Simulation summary

| crystal | symmetry | functional | result |
|---|---|---|---|
| GaAlAs<sub>2</sub> | #31 | PET-MAD-S 1.6 (machine-learned potential) | unit-cell volume (8 atoms) 183.1 Å³ |
| Sc<sub>4</sub>ZrTi<sub>3</sub>Co<sub>8</sub> | #221 | DFT (PBEsol) | unit-cell volume (16 atoms) 222.4 Å³; volume per atom 13.90 Å³ |